HSE06 + SOC gives electrons in TaRhSi in Pnma a Seebeck coefficient at 900 K (doping 1e+18 per cm³) of 2 μV/K, a Seebeck coefficient at 900 K (doping 1e+19 per cm³) of 2 μV/K, a Seebeck coefficient at 900 K (doping 1e+20 per cm³) of 0 μV/K and a Seebeck coefficient at 900 K (doping 1e+21 per cm³) of -16 μV/K. HSE06 + SOC gives electron carriers in SrCuSF in P4/nmm a Seebeck coefficient at 900 K (doping 1e+18 per cm³) of -505 μV/K, a Seebeck coefficient at 900 K (doping 1e+19 per cm³) of -309 μV/K and a Seebeck coefficient at 900 K (doping 1e+20 per cm³) of -134 μV/K. r2SCAN + SOC gives electron carriers in Ca4SeS3 in P4/mmm a Seebeck coefficient at 900 K (doping 1e+18 per cm³) of -644 μV/K, a Seebeck coefficient at 900 K (doping 1e+19 per cm³) of -446 μV/K, a Seebeck coefficient at 900 K (doping 1e+20 per cm³) of -253 μV/K and a Seebeck coefficient at 900 K (doping 1e+21 per cm³) of -94 μV/K. HSE06 + SOC gives electron carriers in Cs3AuGe4 in Pmmn a Seebeck coefficient at 900 K (doping 1e+18 per cm³) of -619 μV/K, a Seebeck coefficient at 900 K (doping 1e+19 per cm³) of -441 μV/K, a Seebeck coefficient at 900 K (doping 1e+20 per cm³) of -247 μV/K and a Seebeck coefficient at 900 K (doping 1e+21 per cm³) of -89 μV/K. r2SCAN + SOC gives electron carriers in Hg5Te4Se in R3m (remark: The undoped crystal's own electrons and holes change the coefficient by 10 μV/K or more up to 10¹⁹ per cm³ at 300 K, up to 10¹⁹ at 600 K and up to 10²⁰ at 900 K, and the second set's often at heavier doping and lower temperature too. Those values hang on the overlap, and on giving electrons and holes the same relaxation time. r2SCAN can close a real gap. HSE06 gives these bands no gap) a Seebeck coefficient at 900 K (doping 1e+18 per cm³) of -22 μV/K, a Seebeck coefficient at 900 K (doping 1e+19 per cm³) of -39 μV/K and a Seebeck coefficient at 900 K (doping 1e+20 per cm³) of -90 μV/K. r2SCAN + SOC predicts that holes in thortveitite-type Ca2As2O7 in C2/m has a Seebeck coefficient at 900 K (doping 1e+18 per cm³) of 846 μV/K, a Seebeck coefficient at 900 K (doping 1e+19 per cm³) of 647 μV/K, a Seebeck coefficient at 900 K (doping 1e+20 per cm³) of 449 μV/K and a Seebeck coefficient at 900 K (doping 1e+21 per cm³) of 252 μV/K. HSE06 + SOC predicts that electron carriers in Ag2SiP2 in I-42d has a Seebeck coefficient at 900 K (doping 1e+18 per cm³) of -369 μV/K, a Seebeck coefficient at 900 K (doping 1e+19 per cm³) of -272 μV/K and a Seebeck coefficient at 900 K (doping 1e+20 per cm³) of -101 μV/K. r2SCAN + SOC gives electrons in chalcopyrite ZnGeP2 in I-42d a Seebeck coefficient at 900 K (doping 1e+18 per cm³) of -699 μV/K, a Seebeck coefficient at 900 K (doping 1e+19 per cm³) of -502 μV/K, a Seebeck coefficient at 900 K (doping 1e+20 per cm³) of -310 μV/K and a Seebeck coefficient at 900 K (doping 1e+21 per cm³) of -149 μV/K. r2SCAN + SOC predicts that p-type conduction in CsAs4F13 in I-4 (remark: The holes are so heavy that they may hop rather than move in bands, which the calculation assumes) has a Seebeck coefficient at 900 K (doping 1e+18 per cm³) of 811 μV/K, a Seebeck coefficient at 900 K (doping 1e+19 per cm³) of 613 μV/K, a Seebeck coefficient at 900 K (doping 1e+20 per cm³) of 414 μV/K and a Seebeck coefficient at 900 K (doping 1e+21 per cm³) of 216 μV/K. HSE06 + SOC predicts that holes in CaSnTeO6 in P-31c (remark: The holes are so heavy that they may hop rather than move in bands, which the calculation assumes) has a Seebeck coefficient at 900 K (doping 1e+18 per cm³) of 877 μV/K, a Seebeck coefficient at 900 K (doping 1e+19 per cm³) of 679 μV/K, a Seebeck coefficient at 900 K (doping 1e+20 per cm³) of 481 μV/K and a Seebeck coefficient at 900 K (doping 1e+21 per cm³) of 284 μV/K. r2SCAN + SOC gives electron carriers in PbTa2V2O11 in R-3m a Seebeck coefficient at 900 K (doping 1e+18 per cm³) of -730 μV/K, a Seebeck coefficient at 900 K (doping 1e+19 per cm³) of -532 μV/K, a Seebeck coefficient at 900 K (doping 1e+20 per cm³) of -338 μV/K and a Seebeck coefficient at 900 K (doping 1e+21 per cm³) of -165 μV/K. r2SCAN + SOC gives p-type conduction in La2Bi4O9 in C2 a Seebeck coefficient at 900 K (doping 1e+18 per cm³) of 719 μV/K, a Seebeck coefficient at 900 K (doping 1e+19 per cm³) of 520 μV/K, a Seebeck coefficient at 900 K (doping 1e+20 per cm³) of 321 μV/K and a Seebeck coefficient at 900 K (doping 1e+21 per cm³) of 115 μV/K. HSE06 + SOC predicts that electrons in CuAlBr4 in P-42c has a Seebeck coefficient at 900 K (doping 1e+18 per cm³) of -495 μV/K, a Seebeck coefficient at 900 K (doping 1e+19 per cm³) of -299 μV/K and a Seebeck coefficient at 900 K (doping 1e+20 per cm³) of -127 μV/K. r2SCAN + SOC gives p-type conduction in In3AlO6 in R-3 a Seebeck coefficient at 900 K (doping 1e+18 per cm³) of 851 μV/K, a Seebeck coefficient at 900 K (doping 1e+19 per cm³) of 652 μV/K, a Seebeck coefficient at 900 K (doping 1e+20 per cm³) of 454 μV/K and a Seebeck coefficient at 900 K (doping 1e+21 per cm³) of 256 μV/K. HSE06 + SOC predicts that electrons in AgScSeS in R3m has a Seebeck coefficient at 900 K (doping 1e+18 per cm³) of -733 μV/K, a Seebeck coefficient at 900 K (doping 1e+19 per cm³) of -535 μV/K, a Seebeck coefficient at 900 K (doping 1e+20 per cm³) of -338 μV/K and a Seebeck coefficient at 900 K (doping 1e+21 per cm³) of -154 μV/K. HSE06 + SOC predicts that p-type conduction in zabuyelite (lithium carbonate) (remark: The holes are so heavy that they may hop rather than move in bands, which the calculation assumes) has a Seebeck coefficient at 900 K (doping 1e+18 per cm³) of 878 μV/K, a Seebeck coefficient at 900 K (doping 1e+19 per cm³) of 680 μV/K, a Seebeck coefficient at 900 K (doping 1e+20 per cm³) of 482 μV/K and a Seebeck coefficient at 900 K (doping 1e+21 per cm³) of 281 μV/K. HSE06 + SOC gives electrons in GaAlN2 in P3m1 a Seebeck coefficient at 900 K (doping 1e+18 per cm³) of -462 μV/K, a Seebeck coefficient at 900 K (doping 1e+19 per cm³) of -268 μV/K and a Seebeck coefficient at 900 K (doping 1e+20 per cm³) of -104 μV/K. HSE06 + SOC gives p-type conduction in potassium hexanitroruthenate(II) (K4Ru(NO2)6) in R-3 (remark: The holes are so heavy that they may hop rather than move in bands, which the calculation assumes) a Seebeck coefficient at 900 K (doping 1e+18 per cm³) of 809 μV/K, a Seebeck coefficient at 900 K (doping 1e+19 per cm³) of 611 μV/K, a Seebeck coefficient at 900 K (doping 1e+20 per cm³) of 413 μV/K and a Seebeck coefficient at 900 K (doping 1e+21 per cm³) of 218 μV/K. r2SCAN + SOC predicts that p-type conduction in BiScTeO6 in P-31c has a Seebeck coefficient at 900 K (doping 1e+18 per cm³) of 612 μV/K, a Seebeck coefficient at 900 K (doping 1e+19 per cm³) of 416 μV/K, a Seebeck coefficient at 900 K (doping 1e+20 per cm³) of 235 μV/K and a Seebeck coefficient at 900 K (doping 1e+21 per cm³) of 108 μV/K. r2SCAN + SOC gives p-type conduction in LaAlTeO6 in P-31c a Seebeck coefficient at 900 K (doping 1e+18 per cm³) of 873 μV/K, a Seebeck coefficient at 900 K (doping 1e+19 per cm³) of 675 μV/K, a Seebeck coefficient at 900 K (doping 1e+20 per cm³) of 477 μV/K and a Seebeck coefficient at 900 K (doping 1e+21 per cm³) of 279 μV/K. HSE06 + SOC predicts that electron carriers in Ag4SnP10 in R3m has a Seebeck coefficient at 900 K (doping 1e+18 per cm³) of -39 μV/K, a Seebeck coefficient at 900 K (doping 1e+19 per cm³) of -73 μV/K and a Seebeck coefficient at 900 K (doping 1e+20 per cm³) of -95 μV/K. HSE06 + SOC predicts that holes in MgB2C2 in Pnnm has a Seebeck coefficient at 900 K (doping 1e+18 per cm³) of 676 μV/K, a Seebeck coefficient at 900 K (doping 1e+19 per cm³) of 479 μV/K, a Seebeck coefficient at 900 K (doping 1e+20 per cm³) of 289 μV/K and a Seebeck coefficient at 900 K (doping 1e+21 per cm³) of 150 μV/K. r2SCAN + SOC predicts that p-type conduction in BaLaCuSeS2 in Cmcm has a Seebeck coefficient at 900 K (doping 1e+18 per cm³) of 766 μV/K, a Seebeck coefficient at 900 K (doping 1e+19 per cm³) of 569 μV/K, a Seebeck coefficient at 900 K (doping 1e+20 per cm³) of 373 μV/K and a Seebeck coefficient at 900 K (doping 1e+21 per cm³) of 192 μV/K. HSE06 + SOC predicts that electron carriers in Bi4SnS7 in P-3m1 has a Seebeck coefficient at 900 K (doping 1e+18 per cm³) of -206 μV/K, a Seebeck coefficient at 900 K (doping 1e+19 per cm³) of -227 μV/K and a Seebeck coefficient at 900 K (doping 1e+20 per cm³) of -123 μV/K.